DFT results

the filling of voids (a learned potential's choice of filling) gives GeV2O6 [P-1] a number of Li atoms inserted per formula unit of 1.

DFT-r2SCAN predicts that Sc3RuC4 [Immm] has an imaginary part of the dielectric constant due to interband transitions at 0.5 eV of 7.4, an imaginary part of the dielectric constant due to interband transitions at 0.75 eV of 5.4, an imaginary part of the dielectric constant due to interband transitions at 1 eV of 9.3, an imaginary part of the dielectric constant due to interband transitions at 1.25 eV of 24, an imaginary part of the dielectric constant due to interband transitions at 1.5 eV of 23 and an imaginary part of the dielectric constant due to interband transitions at 2 eV of 14.

DFT-r2SCAN predicts that Mg6MnS8 [Fm-3m] (remark: without LO-TO splitting) has a maximum zone-center phonon frequency (no LO-TO splitting) of 373 cm^-1.

DFT-r2SCAN gives the (0001) face of AlZr4N3 [P63/mmc] (top layer Zr, then N, Zr and N) a work function of 4.48 eV.